Computed values

1. Ta$_4$BN (space group I$\bar{4}$m2, no. 119): r2SCAN meta-GGA resistivity ρ at 300 K 115 μΩ·cm
2. TaW$_2$C$_2$N (space group Amm2, no. 38): r2SCAN meta-GGA resistivity ρ at 300 K 20 μΩ·cm